Calculations on PtS2 (space group P-3m1) with r²SCAN+rVV10 (remark: doubtful: it relaxed to a cell whose proportions differ from the given one's by over 8%) yield a volume of the unit cell (Z = 1) of 56.11 Å³.

Calculations on ordered Cs0.5Rb0.5CdSb0.5P0.5 (space group #164) with SOGGA yield a cell volume of 407.6 Å³ and a number of atoms in the cell of 12.

With DFT (LDA), we obtain for Al6NP2As3 (space group #156) a unit cell volume of 232.1 Å³ and a number of formula units Z of 1.

With DFT-PBEsol, we obtain for Mo3MnIn2C2 (space group #156) a unit-cell volume (8 atoms) of 110.3 Å³.

Calculations on cadmium germanium nitride (CdGeN2) (space group #119) with DFT-r2SCAN yield a volume of the unit cell of 163.3 Å³ and a number of formula units Z of 2.

With DFT-PBEsol, we obtain for MgCu4Sn-type MgLaNi4 a conventional cell volume of 347.1 Å³ and a number of formula units Z of 4.

With DFT-r2SCAN, we obtain for Ta4Nb4Re (space group C2/m) a unit cell volume of 315.2 Å³ and a number of formula units Z of 2.

Calculations on ZrPtCoZn (space group #119) with MS-B86bl yield a volume of the unit cell (8 atoms) of 122.6 Å³.